Computed values

| crystal | symmetry | theory | result |
|---|---|---|---|
| Eu2O(OH)2 | P-3m1, trigonal | r²SCAN+rVV10 | closest O–H contact distance 0.96 Å; closest Eu–O contact distance 2.47 Å |
| Lu2Si2O7 (lutetium pyrosilicate) | C2/m, monoclinic | r²SCAN | closest Si–O contact distance 1.62 Å; closest Lu–O contact distance 2.20 Å |
| CuAlTeO6 | P42nm | r²SCAN | closest Al–O contact distance 1.88 Å; closest Te–O contact distance 1.92 Å; closest Cu–O contact distance 1.96 Å |
| CeAlGeO | P4/nmm, tetragonal | r²SCAN | closest Ce–O contact distance 2.36 Å; closest Al–Ge contact distance 2.57 Å |
| Mn2FeV3(PO4)6 | P1, triclinic | r²SCAN+U | closest P–O contact distance 1.50 Å; closest V–O contact distance 1.86 Å; closest Fe–O contact distance 1.92 Å; closest Mn–O contact distance 2.19 Å |
| Mn2Pd5Zn | Pbam, orthorhombic | r²SCAN | closest Pd–Zn contact distance 2.58 Å; closest Mn–Pd contact distance 2.67 Å |
| Hf6CuGa2 | P-62m, hexagonal | r²SCAN | closest Hf–Cu contact distance 2.62 Å; closest Hf–Ga contact distance 2.90 Å |
| CsTlNpBr6 | P-31c, trigonal | r²SCAN+U | closest Np–Br contact distance 2.78 Å; closest Tl–Br contact distance 3.38 Å; closest Cs–Br contact distance 3.65 Å |
| Sc2GeSe | Pmmn | r²SCAN | closest Sc–Ge contact distance 2.67 Å; closest Sc–Se contact distance 2.75 Å |
| SrPtGa2 | Cmcm, orthorhombic | r²SCAN | closest Pt–Ga contact distance 2.51 Å; closest Sr–Ga contact distance 3.35 Å |
| Pu2Ti2O5S2 | I4/mmm, tetragonal | r²SCAN | closest Ti–O contact distance 1.80 Å; closest Pu–O contact distance 2.46 Å; closest Pu–S contact distance 2.86 Å |
| Cs2PbSn2Se4 | C2/m, monoclinic | r²SCAN+rVV10 | closest Sn–Se contact distance 2.63 Å; closest Pb–Se contact distance 3.06 Å; closest Cs–Se contact distance 3.50 Å |
| VPd4Pt4 | I4/mmm | r²SCAN | nearest-neighbour spacing d(Pt–Pt) 2.67 Å; closest V–Pt contact distance 2.71 Å; closest V–Pd contact distance 2.72 Å |
| ScCrRh2 | P4/mmm | r²SCAN | closest Cr–Rh contact distance 2.70 Å; closest Sc–Rh contact distance 2.70 Å |
| C6H16Br2GeP2 | C2/c, monoclinic | r²SCAN+rVV10 | closest C–H contact distance 1.09 Å; closest C–P contact distance 1.80 Å; closest Ge–P contact distance 2.46 Å; closest Ge–Br contact distance 2.75 Å |
| BaRhPt2In4 | R-3m, rhombohedral | r²SCAN | closest Pt–In contact distance 2.76 Å; closest Rh–In contact distance 2.80 Å; closest Ba–In contact distance 3.52 Å |